Computed values

Sr4SiSe2 (I-42d) by PET-MAD, harmonic, at constant volume, on a structure that the potential relaxed and DFT didn't => lattice specific heat Cv at 298 K (harmonic phonons, ML potential) 168.7 J/(mol K)
amorphous 38.5Ta2O5–46.2TiO2–15.4Nb2O5 (mol%) by r2SCAN+rVV10 (remark: a learned potential made the glass) => S_vib(300 K) 2.36 k_B per atom, vibrational zero-point energy 72.4 meV/atom